Simulation summary

Fe3AlSi2 (#123) by PBEsol+DMFT -> electronic specific heat coefficient 10.902 mJ/(mol K²)